First-principles data

We ran r²SCAN on BaFeAgP [P4/nmm] and found that its mean Ba Bader volume is 27.5 Å3, its mean Fe Bader volume is 12.1 Å3, its mean Ag Bader volume is 26.9 Å3 and its mean P Bader volume is 24.0 Å3.
We ran r²SCAN on the (10-10) surface of LaNiSb [P63/mmc] (ending in half a plane of La over NiSb) and found that its surface energy per unit area is 1.25 J/m2.
We ran r²SCAN on Ba4La2Cu6O13 [Fmmm] and found that its G-modulus is 49.6 GPa, its Young's modulus (Y) is 129 GPa, its Poisson ratio (ν) is 0.30, its crystal density is 6.43 g/cc, its hydrostatic bulk modulus is 105 GPa and its universal anisotropy index (5G_V/G<sub>R</sub> + K<sub>V</sub>/K<sub>R</sub> − 6) is 0.61.
When antiperovskite Dy<sub>3</sub>InN is calculated with r²SCAN (remark: without LO-TO splitting), the highest phonon wavenumber at q = 0 (without LO–TO splitting) is 406 cm^-1.
When the (11-20) surface of Y4Ag2InGa [R-3m] (7.7 Å film) is calculated with HSE (remark: doubtful: it includes the strain energy of another functional's geometry), the surface energy per unit area is 1.09 J/m2.
We ran PET-MAD-S 1.6 (machine-learned potential) on Cu<sub>3</sub>AsS<sub>4</sub> [P-43m] (+1% equibiaxial strain in (111)) and found that its lowest zone-center optical phonon frequency (negative if imaginary) is 84.17 cm^-1.
When n-type carriers in K<sub>4</sub>ZnP<sub>2</sub> [R-3m] is calculated with HSE06+SOC, the Seebeck coefficient S at T = 600 K and doping concentration 1e+18 cm⁻³ is -424 μV/K, the Seebeck coefficient S at T = 600 K and doping concentration 1e+19 cm⁻³ is -232 μV/K and the Seebeck coefficient S at T = 600 K and doping concentration 1e+20 cm⁻³ is -81 μV/K.
When Ba<sub>3</sub>Ir<sub>2</sub>Sn<sub>4</sub> [C2/m] is calculated with r²SCAN, the shortest Ir–Sn distance is 2.63 Å, the shortest Ba–Ir distance is 3.45 Å and the shortest Ba–Sn distance is 3.56 Å.